Computed values

Compound, Space group, Functional, Result
lanthanum aluminum silicide (LaAlSi2), P-3m1, rev-vdW-DF2, unit cell volume (8 atoms) 174.5 Å³; volume per atom 21.81 Å³
ScAl2O3N, R3m, DFT (r2SCAN), volume of the unit cell (hexagonal axes) 218.2 Å³; number of formula units Z 3; volume per atom 10.39 Å³
GaB4As3PSb, P1, DFT (PBEsol), cell volume V 155.0 Å³; number of formula units Z 1
NaI (sodium iodide), Fm-3m, OFR2, unit cell volume (Z = 4) 259.5 Å³
zircon-type erbium orthovanadate, -, DFT (r2SCAN), conventional cell volume (Z = 4) 310.6 Å³
alpha-TiAu, -, DFT (PBEsol), cell volume V (4 atoms) 65.72 Å³
ZrBeB, P63/mmc, DFT (r2SCAN), unit cell volume 70.32 Å³; number of atoms in the cell 6
LaMg3, Fm-3m, DFT (r2SCAN), unit-cell volume (16 atoms) 420.2 Å³